Simulation summary

According to r2SCAN, monoclinic Eu5O4(SeO3)2Br3 in C2/m, No. 12 has an opposite-spin valence band edge below the VBM of 0.36 eV and an E_CBM(opposite spin) − E_CBM of 3.80 eV.

According to r2SCAN, orthorhombic Sr7Pd2Ag2 in Imm2, No. 44 has a real part of the relative permittivity at 633 nm of -7.6 and an imaginary part of the dielectric function at 633 nm of 7.9.

According to r2SCAN+rVV10, monoclinic indium sulfide (In2S3) in Cm, No. 8 (remark: has imaginary modes) has a largest imaginary phonon frequency of -18 1/cm, a phonon cutoff frequency of 334 1/cm and a maximum longitudinal phonon frequency at the Gamma point of 330 1/cm.

According to HSE06, C10H10MnN8O6 in P-1 has a calculated Eg^dir of 4.35 eV.